Simulation summary

| formula | space group | system | theory | remark | result |
|---|---|---|---|---|---|
| MoPtRh2 | #25 | +2.25% uniaxial deformation along [010], cell otherwise fixed | TPSS | - | D(E) averaged from about 0.2 eV below to about 0.2 eV above EF 1.111 states/eV per atom; ⟨vF⟩ 3.468 10⁵ m/s |
| Al5PdY | #123 | +1% uniaxial deformation along [100], cell otherwise fixed | LDA | - | D(E) averaged from about 0.2 eV below to about 0.2 eV above EF 0.321 states/eV per atom |
| InLuO2Y | #107 | - | HSE06 | - | D(E) averaged from about 0.2 eV below to about 0.2 eV above EF 0.259 states/eV per atom |
| Ge2NiYZn(100) | #119 | d_slab = 6.0 Å | r2SCAN+rVV10 | doubtful | D(E) averaged from about 0.2 eV below to about 0.2 eV above EF 0.514 states/eV per atom |
| stannite Ag2CoS4Sn | - | - | LDA | not the ground state | D(E) averaged from about 0.2 eV below to about 0.2 eV above EF 0.524 states/eV per atom; near-EF spin polarization -85.60 %; maximum local spin moment 2.139 Bohr magnetons |
| LaMg4Sr3 | #123 | - | r²SCAN | - | D(E) averaged from about 0.2 eV below to about 0.2 eV above EF 0.941 states/eV per atom |
| Al4NP2Sb | P3m1 | - | mBEEF | - | D(E) averaged from about 0.2 eV below to about 0.2 eV above EF 0.072 states/eV per atom |
| GeHfS2Te2 | P-3m1 | - | BEEF-vdW | - | D(E) averaged from about 0.2 eV below to about 0.2 eV above EF 0.304 states/eV per atom |